Boltzmann equation in r2SCAN gives Gd3ZnAlS7 in P63 a share of the lattice thermal conductivity that is tunnelling between modes at 300 K by the Boltzmann equation in r2SCAN of 15.21 % and a mean width of the phonons, as a share of their frequency, in r2SCAN at 300 K of 2.0 %.
r2SCAN+rVV10 shifted to the HSE06 gap gives UIn2TlCl8 in P2/m, #10 a theoretical onset above band gap of 0.02 eV, an onset of direct absorption at 10 per μm of 1.34 eV, a direct absorption at 589 nm of 6.7 per μm and an efficiency of an ideal solar cell 0.5 μm thick by direct absorption of 31.6 %.